Computed values

We ran PET-OMAD-S (machine-learned potential) on BaRh2AsP [I4mm, #107] and found that its conventional cell volume is 199.5 Å³ and its number of atoms in the cell is 10.
We ran PBEsol on Mg7Tl [P-6m2, #187] and found that its conventional cell volume (Z = 1) is 180.5 Å³.
We ran TM on SrHfAs2O8 [P-3m1, #164] and found that its conventional cell volume (12 atoms) is 180.7 Å³.
We ran r2SCAN on NaLi2 [P6_3/mmc, #194] and found that its conventional cell volume (Z = 4) is 324.8 Å³.
When HfZrN2 [P3m1, #156] is calculated with PET-MAD-S 1.6 (machine-learned potential), the conventional cell volume is 188.4 Å³ and the number of formula units Z is 4.
We ran PET-MAD-S 1.6+D3(BJ) (machine-learned potential) on PbZn4Se2Te3 [R3m] and found that its conventional cell volume (hexagonal axes) is 860.1 Å³ and its number of formula units Z is 3.
When Pt3CuB [P-62m] is calculated with r2SCAN, the conventional cell volume (Z = 3) is 204.1 Å³.
We ran r²SCAN+rVV10 on Co2Ni3 [C2/m] and found that its conventional cell volume (10 atoms) is 105.0 Å³.
When TiSiO4 [I-4m2, #119] is calculated with PBEsol, the conventional cell volume is 120.7 Å³, the number of formula units Z is 2 and the volume per atom is 10.06 Å³.
When HgPbF6 [R-3] is calculated with PBEsol, the conventional cell volume (hexagonal axes, 24 atoms) is 400.3 Å³.
When BaLaGe [P4/nmm, #129] is calculated with r2SCAN, the conventional cell volume (Z = 2) is 212.3 Å³ and the volume per atom is 35.38 Å³.
We ran r2SCAN on Ca4N2Se [Cmcm] and found that its conventional cell volume (Z = 4) is 555.7 Å³.